{"compound": "tetragonal Ti₃Ag₂Ga", "space_group": "P4/mmm, No. 123", "method": "SG4", "volume of the conventional unit cell (Z = 1) [Å³]": 95.57}
{"compound": "KSr2TaO5", "space_group": "Immm", "method": "r2SCAN", "volume of the conventional unit cell (18 atoms) [Å³]": 284.8, "volume per atom [Å³]": 15.82}
{"compound": "hexagonal Mn₃Al", "space_group": "P6₃/mmc, No. 194", "method": "r2SCAN+rVV10", "remark": "not the ground state; doubtful", "volume of the conventional unit cell (8 atoms) [Å³]": 112.7}
{"compound": "orthorhombic TiWSi₄", "space_group": "Amm2, No. 38", "method": "MACE-MPA-0 (machine-learned potential)", "remark": "doubtful: it relaxed to a cell whose proportions differ from the given one's by over 8%", "volume of the conventional unit cell (12 atoms) [Å³]": 165.1}
{"compound": "monoclinic BaSBr", "space_group": "P2₁/c, No. 14", "method": "r2SCAN", "volume of the conventional unit cell [Å³]": 803.5, "number of atoms in the cell": 24}
{"compound": "monoclinic NbWS₂Se₂", "space_group": "Pm, No. 6", "method": "r2SCAN+rVV10", "volume of the conventional unit cell [Å³]": 120.7, "number of formula units Z": 1}
{"compound": "tetragonal LiNaGa₂S₄", "space_group": "I4̄, No. 82", "method": "PBE0", "volume of the conventional unit cell [Å³]": 347.8, "number of formula units Z": 2, "volume per atom [Å³]": 21.74}
{"compound": "orthorhombic SiSn", "space_group": "Pmma, No. 51", "method": "PBEsol", "volume of the conventional unit cell [Å³]": 85.43, "number of formula units Z": 2}
{"compound": "orthorhombic YSc₂N₃", "space_group": "Immm, No. 71", "method": "r2SCAN", "volume of the conventional unit cell (Z = 2) [Å³]": 150.1, "volume per atom [Å³]": 12.51}
{"compound": "cubic Sc₈MnRh₇", "space_group": "Pm3̄m, No. 221", "method": "r2SCAN", "volume of the conventional unit cell [Å³]": 269.6, "number of formula units Z": 1}
{"compound": "cubic Sc₂O", "space_group": "Pn3̄m, No. 224", "method": "r2SCAN+rVV10", "volume of the conventional unit cell (Z = 2) [Å³]": 110.4, "volume per atom [Å³]": 18.40}
{"compound": "rhombohedral Cs₂CdMnBr₆", "space_group": "R3̄m, No. 166", "method": "r2SCAN+U+rVV10", "volume of the conventional unit cell (hexagonal axes) [Å³]": 1955, "number of formula units Z": 6, "volume per atom [Å³]": 32.58}
{"compound": "rutile SnO2", "space_group": "P42/mnm", "method": "r2SCAN+rVV10", "volume of the conventional unit cell [Å³]": 72.00, "number of formula units Z": 2}
{"compound": "rhombohedral Sr₂Rh₃Ge", "space_group": "R3̄m, No. 166", "method": "r2SCAN", "volume of the conventional unit cell (hexagonal axes, 18 atoms) [Å³]": 341.8, "volume per atom [Å³]": 18.99}
{"compound": "Ca2IrNi3P4", "space_group": "P-4m2", "method": "PBEsol", "volume of the conventional unit cell (Z = 1) [Å³]": 144.2}
{"compound": "cubic Hg₃Sb₂Se₆", "space_group": "I4̄3m, No. 217", "method": "r2SCAN+rVV10", "volume of the conventional unit cell [Å³]": 1400, "number of atoms in the cell": 44, "volume per atom [Å³]": 31.82}
{"compound": "trigonal manganese(II) oxide", "space_group": "P3, No. 143", "method": "r2SCAN+U", "volume of the conventional unit cell [Å³]": 189.3, "number of atoms in the cell": 14}
{"compound": "Mg4Zn4Se3S5", "space_group": "P1", "method": "PET-OMat-S+D3(BJ) (machine-learned potential)", "volume of the conventional unit cell (16 atoms) [Å³]": 353.2}
{"compound": "tetragonal VMnAs", "space_group": "P4/nmm, No. 129", "method": "MACE-MPA-0 (machine-learned potential)", "volume of the conventional unit cell (6 atoms) [Å³]": 81.17}
{"compound": "ZrZnAl2", "space_group": "P4/mmm", "method": "PBEsol", "volume of the conventional unit cell (4 atoms) [Å³]": 65.82}
{"compound": "rhombohedral molybdenum triboride", "space_group": "R3̄m, No. 166", "method": "optB88-vdW", "volume of the conventional unit cell (hexagonal axes) [Å³]": 222.1, "number of formula units Z": 6}
{"compound": "Zn2Cl3Br", "space_group": "P-6m2", "method": "PET-OMAD-S+D3(BJ) (machine-learned potential)", "volume of the conventional unit cell [Å³]": 142.1, "number of formula units Z": 1, "volume per atom [Å³]": 23.68}
{"compound": "monoclinic C₅H₈Te₃", "space_group": "C2/c, No. 15", "method": "rVV10", "volume of the conventional unit cell (Z = 4) [Å³]": 958.1}
{"compound": "MgLa6Ga", "space_group": "P4/mmm", "method": "r2SCAN", "volume of the conventional unit cell (8 atoms) [Å³]": 255.4}